formula  symmetry  case  functional  remark  result
Sr2Ag4GeSb3  P-4m2  -  r²SCAN+rVV10  -  strontium electric field gradient (Vzz) 2.11 ×10²¹ V/m²; Sr-site field-gradient asymmetry parameter 0.18; magnitude of e²qQ/h at the Sr site 15.6 MHz; highest nuclear quadrupole resonance frequency of strontium 2.59 MHz; germanium electric field gradient (Vzz) -16.9 ×10²¹ V/m²; Ge-site field-gradient asymmetry parameter 0.00
Sc2ZnIn5  Amm2  -  r2SCAN  -  formation enthalpy -0.3 eV atom⁻¹
Sc2SbS  Pnma  -  r2SCAN  -  PDOS(EF) of scandium 3d orbitals per eV per atom of Sc 0.62; PDOS(EF) of antimony 5s orbitals per eV per atom of Sb 0.001; PDOS(EF) of antimony 5p orbitals per eV per atom of Sb 0.053; PDOS(EF) of sulfur 3p orbitals per eV per atom of S 0.031
La2CoGe  P21/m  -  r2SCAN  -  (ρλ)_max (worst transport axis) 62.3 ×10⁻¹⁶ Ω m²
YAg2Zn4  I4/mmm  -  r2SCAN  -  G 24.0 GPa; E-modulus 66.4 GPa; Poisson ratio (ν) 0.38; density 7.86 g/cm^3; bulk modulus (K) 94.0 GPa; AU 6.2
ZnS  P3m1  Li_Zn, 1b site at fractional coordinates 1/3, 2/3, 0.13, optimal growth conditions for forming this defect  r²SCAN with HSE06 band edges  further charges may be stable  defect formation energy of the +1 charge state for EF at the valence band edge 1.44 eV; defect formation energy of the 0 charge state for EF at the valence band edge 1.10 eV; defect formation energy of the -1 charge state for EF at the valence band edge 1.53 eV
Ba2CdH6  I4/mmm  -  LDA  -  formation enthalpy -0.5 eV atom⁻¹
cubic K2SiF6  Fm-3m  -  r2SCAN  -  K RMS displacement per axis at 0 K 0.063 Å; Si RMS displacement per axis at 0 K 0.050 Å; F RMS displacement per axis at 0 K 0.071 Å
Ti3GeN  Cmcm  -  r2SCAN  -  plasma frequency 3.3 eV; r.m.s. band velocity at the Fermi level 0.34 ×10⁶ m/s; N(EF) for both spins 0.46 per eV per atom; electron–phonon mass-enhancement parameter λ 0.33; transport electron-phonon coupling constant 0.32; median phonon energy weighted by α_tr²F(ω)/ω 30 meV
Sc2Rh5SnGe2  P4/mbm  -  r2SCAN  -  PDOS(EF) of scandium 3d orbitals per eV per atom of Sc 0.57; PDOS(EF) of rhodium 4d orbitals per eV per atom of Rh 0.30; PDOS(EF) of tin 5s orbitals per eV per atom of Sn 0.043; PDOS(EF) of tin 5p orbitals per eV per atom of Sn 0.15; PDOS(EF) of germanium 4s orbitals per eV per atom of Ge 0.055; PDOS(EF) of germanium 4p orbitals per eV per atom of Ge 0.16
Sr2PtNSb  P4/mmm  Sn substituting for Sb, 1 in 6  r2SCAN  -  length of lattice vector a 5.724 Å; cell parameter along the c axis 3.765 Å; ⟨dNN⟩ (dopant site, 8-fold coordination) 3.430 Å; per-atom volume change ΔV/V0 0.215 %
Fe5Co2Pd  I-4m2  +0.5% biaxial strain parallel to (001)  PBEsol  -  perpendicular strain ε⊥ along the (001) normal -0.760 %